Within r2SCAN+U, MgMn5O8 [I-4m2] is found to have a cell volume (Z = 2) of 311.6 Å³.
Ga2AlBi3 [P-3m1] was studied in DFT (PBEsol), where its cell volume (6 atoms) equals 149.1 Å³ and its volume per atom equals 24.85 Å³.
Y2CuGe4 [P-1] was studied in DFT (r2SCAN), where its cell volume equals 275.4 Å³ and its number of formula units Z equals 2.
Within LAK, cubic CsCdCl3 [Pm-3m] is found to have a cell volume of 148.7 Å³ and a number of formula units Z of 1.
Within r2SCAN+rVV10, RbAlTi2O6 [Cmcm] is found to have a cell volume of 532.0 Å³, a number of atoms in the cell of 40 and a volume per atom of 13.30 Å³.
Within r2SCAN+SOC, MoPt2 [Immm] is found to have a cell volume of 90.52 Å³ and a number of atoms in the cell of 6.
GaAl2P3 [Cc] was studied in DFT (PBEsol), where its cell volume (24 atoms) equals 488.5 Å³.
Ti6GaN [R-3] was studied in MACE-MPA-0 (machine-learned potential), where its cell volume (hexagonal axes) equals 366.0 Å³, its number of formula units Z equals 3 and its volume per atom equals 15.25 Å³.
Ca2VO4 [P42/ncm] was studied in r2SCAN+U, where its cell volume (28 atoms) equals 338.5 Å³.
Ba2TiSnO6 [P4/mmm] was studied in DFT (PBEsol), where its cell volume (10 atoms) equals 134.0 Å³.
Within PBE+D3, double perovskite Cs2CuInBr6 is found to have a cell volume of 1297 Å³ and a number of formula units Z of 4.
U5SiSb3 [P63/mcm] was studied in DFT (PBE), where its cell volume (18 atoms) equals 439.4 Å³ and its volume per atom equals 24.41 Å³.
Within DFT (PBEsol), SrYLuF8 [C2] is found to have a cell volume (Z = 2) of 281.6 Å³ and a volume per atom of 12.80 Å³.
Within DFT (PBEsol), Sr2PtO2S2 [I4/mmm] is found to have a cell volume of 245.8 Å³ and a number of formula units Z of 2.
Gd3Ni7B2 [P63/mmc] was studied in DFT (r2SCAN), where its cell volume equals 318.0 Å³ and its number of formula units Z equals 2.
V2FePt6 [P-62m] was studied in DFT (PBEsol) (remark: not the ground state), where its cell volume equals 127.1 Å³ and its number of atoms in the cell equals 9.